With r2SCAN, we obtain for SrGe(BO3)2 [R-3] a bulk modulus B of 132 GPa.

Calculations on wurtzite-stannite Cu2CdSiS4 with r2SCAN+rVV10 yield a bulk modulus B of 84 GPa.

Calculations on Sn5W8O22 [P63/m] with r2SCAN+U yield a bulk modulus B of 74 GPa.

Calculations on YNiCu [Pmma] with r2SCAN yield a bulk modulus B of 96 GPa.

With r2SCAN, we obtain for barium diselenite [P21/c] a bulk modulus B of 39 GPa.

With r2SCAN, we obtain for Ta2V3Os [P63/mmc] a bulk modulus B of 247 GPa.

With r2SCAN, we obtain for pentavanadium octasulfide [P-1] a bulk modulus B of 64 GPa.

Calculations on Ni2MnTi3(PO4)6 [R3] with r2SCAN+U yield a bulk modulus B of 134 GPa.

Calculations on Rb2NiO2 [I4/mmm] with r2SCAN yield a bulk modulus B of 29 GPa.

Calculations on Sr2NdCu2NbO8 [I4/mcm] with r2SCAN yield a bulk modulus B of 144 GPa.

With r2SCAN, we obtain for iridium trioxide [Fd-3m] a bulk modulus B of 128 GPa.

Calculations on Zr5Cd2C3 [R-3m] with PET-MAD-S 1.6 (machine-learned potential) yield a bulk modulus B of 113 GPa.

Calculations on Ba3Cr2S6 [R-3c] with r2SCAN yield a bulk modulus B of 58 GPa.

With r2SCAN, we obtain for CuGeAs2 [I-42d] a bulk modulus B of 76 GPa.

With r2SCANh, we obtain for layered LiCoO2 [R-3m] a bulk modulus B of 170 GPa. In experiments on it, the bulk modulus is 149 GPa.

With r2SCAN, we obtain for Pd6Ge2P [P-62m] a bulk modulus B of 175 GPa.

With HSE06, we obtain for LaBr2Cl [Cmcm] a bulk modulus B of 10 GPa.

With SevenNet-0 (machine-learned potential), we obtain for CsRbLiCdF6 [F-43m] a bulk modulus B of 33 GPa.

With MEAM (force field), we obtain for CoNi5 [P4/mmm] a bulk modulus B of 195 GPa.

Calculations on Ca3Ni2Sn3 [C2/m] with r2SCAN yield a bulk modulus B of 50 GPa.

With r2SCAN, we obtain for Hf2NiPdGe2 [P-4m2] a bulk modulus B of 152 GPa.

Calculations on InGa5Al2Sb8 [R3m] with PBEsol yield a bulk modulus B of 50 GPa.

With r2SCAN+U, we obtain for CoAl3O6 [R3] a bulk modulus B of 259 GPa.

With r2SCAN, we obtain for Sc3Ru2Ir [P-3m1] a bulk modulus B of 162 GPa.

With r2SCAN+U, we obtain for rhombohedral double perovskite lanthanum nickel manganite a bulk modulus B of 178 GPa.

Calculations on SiP2O7 [Pa-3] with r2SCAN yield a bulk modulus B of 138 GPa.

With rVV10, we obtain for Sn4H8N2S2 [C2/c] a bulk modulus B of 13 GPa.

Calculations on Hf2FeAg [P4/mmm] with r2SCAN yield a bulk modulus B of 127 GPa.

Calculations on Sn3As2Se6 [P-3] with PET-MAD-S 1.6 (machine-learned potential) yield a bulk modulus B of 33 GPa.

With r2SCAN+U+rVV10, we obtain for NiW2O7 [P2/c] a bulk modulus B of 97 GPa.

Calculations on CaNbPd6 [P4/mmm] with r2SCAN yield a bulk modulus B of 147 GPa.

Calculations on Fe4Co2SiGe [P-4m2] (periodic 1/1 multilayer) with PET-OMat-S (machine-learned potential) yield a bulk modulus B of 216 GPa.